Computed values

KSbS2 in No. 15 by r2SCAN and r2SCAN+rVV10 => optical dielectric constant 5.31, ionic dielectric constant 10.0, refractive index (RI) 2.31, birefringence 0.707, sub-gap reflectivity R 0.156, electronic polarizability 16.1 Å³ per formula unit
GdCu2O4 in No. 15 by HSE06 => optical dielectric constant 5.89, refractive index (RI) 2.43, birefringence 0.546, sub-gap reflectivity R 0.173, electronic polarizability 11.5 Å³ per formula unit
Ca3WO6 (tricalcium tungstate) in No. 148 by HSE06 => optical dielectric constant 3.51, refractive index (RI) 1.87, birefringence 0.036, sub-gap reflectivity R 0.092, electronic polarizability 15.1 Å³ per formula unit
Y2TiMoO8 in No. 82 by HSE06 => optical dielectric constant 4.33, refractive index (RI) 2.08, birefringence 0.063, sub-gap reflectivity R 0.123, electronic polarizability 18.3 Å³ per formula unit
Pb4Fe3O8Br in P4/mmm by HSE06 => optical dielectric constant 6.18, refractive index (RI) 2.49, birefringence 0.043, sub-gap reflectivity R 0.182, electronic polarizability 36.6 Å³ per formula unit
CoAlCr4S8 in F-43m by HSE06 => optical dielectric constant 9.41, refractive index (RI) 3.07, birefringence 0.000, sub-gap reflectivity R 0.258, electronic polarizability 43.2 Å³ per formula unit
LiSmO2 in No. 14 by HSE06 => optical dielectric constant 3.84, refractive index (RI) 1.96, birefringence 0.020, sub-gap reflectivity R 0.105, electronic polarizability 5.48 Å³ per formula unit
Ag2CO3 (disilver carbonate) in No. 11 by HSE06 => optical dielectric constant 3.81, refractive index (RI) 1.95, birefringence 0.164, sub-gap reflectivity R 0.104, electronic polarizability 8.67 Å³ per formula unit
Ba2Se3S in No. 1 by HSE06 => optical dielectric constant 5.61, refractive index (RI) 2.37, birefringence 0.743, sub-gap reflectivity R 0.165, electronic polarizability 27.8 Å³ per formula unit
Mn2Ti3O8 in No. 12 by r2SCAN+U and HSE06 => optical dielectric constant 4.71, ionic dielectric constant 28.8, refractive index (RI) 2.17, birefringence 0.230, sub-gap reflectivity R 0.136, electronic polarizability 19.5 Å³ per formula unit
La4N2Te3 in No. 62 by HSE06 => optical dielectric constant 7.54, refractive index (RI) 2.75, birefringence 0.114, sub-gap reflectivity R 0.217, electronic polarizability 42.1 Å³ per formula unit
MgCoO3 in No. 2 by HSE06 => optical dielectric constant 5.97, refractive index (RI) 2.44, birefringence 0.497, sub-gap reflectivity R 0.176, electronic polarizability 6.98 Å³ per formula unit